Computed values

Crystal; Symmetry; Case; Theory; Result
BrClIY; No. 2; +0.5% uniaxial strain along [010]; rVV10; "direction-averaged hole mass m_h (harmonic mean) 3.679 m₀; E(ε) − E(0) 0.124 meV atom⁻¹; longitudinal stress in uniaxial tension (+) or compression (−) 0.251 GPa"
AgCaLaSe3; No. 11; -; r2SCAN; direction-averaged hole mass m_h (harmonic mean) 0.699 m₀
KS2ScSe2Si; No. 4; on the lattice of KYSiSe2S2; PBEsol; direction-averaged hole mass m_h (harmonic mean) 1.387 m₀
Ag2AlGaSe4; Pc; -; PBEsol; "direction-averaged hole mass m_h (harmonic mean) 0.258 m₀; energy relative to the composition-weighted average of AgAlSe2 and AgGaSe2 in their Pna21 forms 1.323 meV atom⁻¹"
BLiN2Zn; No. 119; -; AM05+U; "direction-averaged hole mass m_h (harmonic mean) 0.899 m₀; Hill shear modulus 29.99 GPa; polycrystalline Young's modulus (Hill) 81.62 GPa; second-order elastic constant C11 134.8 GPa; second-order elastic constant C12 53.59 GPa"
As2Au3CsKRb; No. 160; 1 + 1 superlattice; r2SCAN; direction-averaged hole mass m_h (harmonic mean) 0.590 m₀
Al2LaO6Y; No. 123; 2 + 2 superlattice; HSE06; "direction-averaged hole mass m_h (harmonic mean) 0.941 m₀; median of the energy distribution of optical transitions 11.04 eV"
T-yttrium orthoniobate; -; -; mBJ; direction-averaged hole mass m_h (harmonic mean) 2.432 m₀